Computed values

the Sc-Mg-Pt compound Sc2Mg2Pt3 [I4/mmm] was studied in DFT (r2SCAN), where its conventional cell volume (Z = 2) equals 242.6 Å³.